Calculated properties

monoclinic LiAsSe₂ (No. 12) was studied in PBEsol, where its cell volume equals 327.9 Å³ and its number of atoms in the cell equals 16.
TaW3 (Ama2) was studied in optB88-vdW, where its cell volume equals 269.2 Å³, its number of atoms in the cell equals 16 and its volume per atom equals 16.82 Å³.
Within r2SCAN+U, orthorhombic RaNpO₃ (No. 74) is found to have a cell volume of 354.2 Å³ and a number of formula units Z of 4.
triclinic C₁₄H₂₀Cl₂N₄O₄ (No. 2) was studied in r2SCAN+rVV10, where its conventional cell volume equals 418.4 Å³ and its number of atoms in the cell equals 44.
Within r2SCAN+rVV10, monoclinic CoGeS₄ (No. 12) is found to have a volume of the conventional unit cell of 498.2 Å³, a number of atoms in the cell of 24 and a volume per atom of 20.76 Å³.
Within HISS+SOC, TiNbWAl (P4mm) is found to have a unit cell volume of 65.11 Å³ and a number of formula units Z of 1.
trigonal ordered NiTe₀.₅S₁.₅ (No. 164) was studied in r2SCAN+rVV10, where its unit cell volume equals 207.6 Å³ and its number of atoms in the cell equals 12.
rhombohedral Y₃Ag₄InS₈ (No. 166) was studied in r2SCAN+rVV10, where its unit cell volume (hexagonal axes) equals 997.9 Å³ and its number of formula units Z equals 3.